First-principles data

| formula | symmetry | method | result |
|---|---|---|---|
| K2PtH2F8 | P21/c | r²SCAN | absolute value of the nuclear quadrupole coupling constant of hydrogen 0.222 MHz; highest zero-field quadrupole resonance frequency of the H nuclei 0.168 MHz |
| orthorhombic H₄N₂SO₂ | Fdd2 | r²SCAN+rVV10 | K0 22 GPa |